DFT results

BiSbTe3 (R3m); r²SCAN+rVV10 and r²SCAN (remark: signs depend on the cell's orientation); piezoelectric tensor component e15: 0.30 C/m2; piezoelectric tensor component e22: 0.37 C/m2; piezoelectric tensor component e31: 0.02 C/m2; piezoelectric tensor component e33: 0.15 C/m2
MgMnSc4S8 (R3m), for T = 300 K; r²SCAN; upper cut-off frequency enclosing 50% of the integrated spectral thermal conductivity κ(ω): 46 1/cm; upper cut-off frequency enclosing 90% of the integrated spectral thermal conductivity κ(ω): 128 1/cm
LaNiGe2 (Cmcm); r²SCAN; unscreened Drude plasma energy: 4.26 eV; lowest of the three principal unscreened plasma energies: 3.30 eV; energy of the lowest-lying plasmon: 15.01 eV; solar absorptance of an opaque sample: 47 %; daylight transmission at 10 nm thickness: 29 %; energy width ΔE of the hyperbolic window: 0.00 eV
InGa2AlN2P2 (Pm); PET-MAD-S 1.6 (machine-learned potential); average volume per atom: 16.4 Å3/atom
C2H8N2O7V2Zn2 (P2_1); r²SCAN+U+rVV10; E_above_hull: 89 meV/atom; density: 3.00 g/cc
C14H18BrNO3 (P-1); r²SCAN+rVV10; E_above_hull: 197 meV/atom; atomisation energy per atom: 4.68 eV per atom; density: 1.55 g/cc
Hg2NbBr5 (I4mm); r²SCAN+rVV10; average QTAIM charge of Hg: 0.20 e; average QTAIM charge of Nb: 1.96 e; average QTAIM charge of Br: -0.47 e
Zr6ReOs2 (Cmcm); revTPSS; ΔH_f: -0.29 eV per atom